GaRbSbH (space group P3m1, trigonal) by WC -> unit-cell volume (Z = 1) 102.6 Å³, volume per atom 25.66 Å³